Computed values

[HSE06] tetragonal Ba₂MoO₄ (I4/mmm): formation energy = -2.49 eV atom⁻¹
[r²SCAN+U] Na4MnTeO6 (C2): formation energy = -1.84 eV atom⁻¹
[r²SCAN] tetragonal MgZr₂N₃ (I4/mmm): formation energy = -1.72 eV atom⁻¹
[BEEF-vdW] hexagonal Ni₃Au₂Bi (P6̄m2): formation energy = 0.10 eV atom⁻¹